DFT results

| Crystal | Space group | System | Functional | Result |
|---|---|---|---|---|
| CaRh3Si7 | #167 | - | r2SCAN | atomic volume 15.1 Å^3/atom |
| barium nitride hydride (Ba2NH) | #166 | Si atom occupying a N lattice site, growth conditions most conducive to defect formation | r²SCAN with HSE06 band edges | E_f(q = 0, E_F = E_VBM) 3.75 eV; E_f(q = -1, E_F = E_VBM) 5.12 eV |
| WCr7 | #166 | - | r2SCAN | zz component of the W electric-field-gradient tensor in its principal axis system -3.89 ×10²¹ V/m²; electric field gradient asymmetry η at the tungsten nucleus 0.00 |
| RbCu3Se2 | P-3m1 | - | r²SCAN+rVV10 | computed smallest direct band-gap energy E_g,dir 1.63 eV |